Simulation summary

- cubic TaNiSi [F$\bar{4}$3m], (110) facet, slab thickness = 6.0 Å: WC (remark: doubtful: it includes the strain energy of another functional's geometry) surface energy 2.3 J m-2
- hexagonal LiPt$_3$B [P$\bar{6}$2m], (11$\bar{2}$0) facet: DFT (r2SCAN) surface energy 1.2 J m-2
- MoFeGa [I4mm], (100) surface, 7.1 Å film: DFT (PBEsol) (remark: doubtful) surface energy 3.0 J m-2
- hexagonal Au [P6$_3$/mmc], (10$\bar{1}$0) facet, same orientation, cut at a different position: DFT (r2SCAN) surface energy 1.0 J m-2; vs expt.: Au (fcc, Fm-3m): mean surface energy 1.4 J/m² (solid surface tension)
- rhombohedral Si$_2$CGe [R3m], (11$\bar{2}$0) facet, slab thickness = 3.4 Å: DFT (PBE) surface energy 0.4 J m-2
- FeB-type TiSi, (010) facet, slab thickness = 5.5 Å: DFT (r2SCAN) surface energy 2.0 J m-2
- BaPbP [P4/nmm], (110) surface: DFT (r2SCAN) surface energy 0.3 J m-2
- B1 InN, (001) facet, slab thickness = 20.9 Å: DFT (PBE) (remark: doubtful: it includes the strain energy of another functional's geometry) surface energy 0.7 J m-2
- Zn2SeTe [R3m], (11-20) surface, 4.1 Å film: PBE+D3 (remark: doubtful: it includes the strain energy of another functional's geometry) surface energy 0.5 J m-2
- rhombohedral ordered Ga$_{0.5}$Al$_{0.5}$P$_{0.5}$Sb$_{0.5}$ [R3m], (11$\bar{2}$0) facet, slab thickness = 8.2 Å: PET-MAD-S 1.6 (machine-learned potential) surface energy 0.7 J m-2
- Cu3Al [Pmmn], (100) surface, 4.2 Å film: DFT (LDA) (remark: doubtful: it includes the strain energy of another functional's geometry) surface energy 1.7 J m-2
- orthorhombic Ba$_3$P$_4$ [Fdd2], (010) facet, slab thickness = 4.6 Å: DFT (PBE) surface energy 0.4 J m-2
- orthorhombic ordered Ge$_{0.5}$Si$_{0.5}$O$_2$ [C222$_1$], (110) facet, slab thickness = 10.1 Å: MACE-MPA-0 (machine-learned potential) surface energy 1.1 J m-2
- SrSiO3 [Pm-3m], (211) surface, another cut: r²SCAN+rVV10 surface energy 2.3 J m-2
- trigonal Ge$_2$SbAuTe$_5$ [P3m1], (11$\bar{2}$0) facet, slab thickness = 4.2 Å: DFT (PBE) surface energy 0.1 J m-2
- orthorhombic LaDySi [Pnma], (210) facet: DFT (r2SCAN) surface energy 1.0 J m-2
- tetragonal SnS$_2$ [I$\bar{4}$2d], (110) facet, slab thickness = 11.7 Å: DFT (PBEsol) surface energy 0.6 J m-2
- rhombohedral Lu$_2$Pt$_2$BiSb [R3m], (11$\bar{2}$0) facet, slab thickness = 4.6 Å: DFT (PBEsol) surface energy 1.2 J m-2
- orthorhombic LaPd$_2$Pb [Pmma], (001) facet: r²SCAN+rVV10 surface energy 0.7 J m-2
- MgAgAs-type ScAuSn, (110) facet, slab thickness = 6.8 Å: PET-OMAD-S (machine-learned potential) surface energy 1.4 J m-2
- monoclinic HfSnO$_4$ [P2$_1$/m], (010) facet, slab thickness = 3.4 Å: MACE-MPA-0 (machine-learned potential) surface energy 0.8 J m-2
- tetragonal Ta$_7$Mo$_2$Sb [P4/nmm], (001) facet: r²SCAN+rVV10 surface energy 0.4 J m-2
- tetragonal MoO$_2$, (001) facet, slab thickness = 4.8 Å: DFT (PBE) surface energy 1.4 J m-2
- NbMnN [I41md], (110) surface, 7.4 Å film: DFT (PBE) surface energy 1.9 J m-2
- CrB-type CaSi [Cmcm], (001) facet, slab thickness = 9.7 Å: optB88-vdW (remark: doubtful: it includes the strain energy of another functional's geometry) surface energy 0.9 J m-2
- trigonal Ni$_2$Ga$_3$ [P$\bar{3}$m1], (10$\bar{1}$0) facet, non-spin-polarized: DFT (r2SCAN) surface energy 1.5 J m-2
- B2 ScPt [Pm$\bar{3}$m], (211) facet: DFT (PBE) surface energy 1.3 J m-2
- rhombohedral ordered Mg$_{0.5}$Hg$_{0.5}$Te [R3m], (11$\bar{2}$0) facet, slab thickness = 6.9 Å: revTPSS (remark: doubtful: it includes the strain energy of another functional's geometry) surface energy 0.2 J m-2
- hexagonal LiIr$_3$ [P$\bar{6}$m2], (0001) facet, same orientation, cut at a different position: DFT (PBE) surface energy 1.5 J m-2
- rhombohedral NaPaO$_3$ [R$\bar{3}$], (0001) facet: r²SCAN+rVV10 surface energy 0.4 J m-2
- beta-FeB [Pnma], (010) surface, 7.4 Å film: DFT (r2SCAN) (remark: doubtful: it includes the strain energy of another functional's geometry) surface energy 3.0 J m-2
- wurtzite ZnTe [P6$_3$mc], (11$\bar{2}$0) facet, slab thickness = 4.4 Å: DFT (LDA) (remark: doubtful: it includes the strain energy of another functional's geometry) surface energy 0.4 J m-2; vs expt.: ZnTe (F-43m): surface energy 0.56 J/m² ((110) face, fracture energy, fracture experiments)